Simulation summary

With DFT (r2SCAN), we obtain for a (100) slab of trirutile CuTa2O6 a surface energy per unit area of 1.05 J m⁻².

Calculations on a (11-20) slab of YNi4ZnSn2 in R-3m (4.2 Å thin film) with DFT (r2SCAN) yield a surface energy per unit area of 1.35 J m⁻².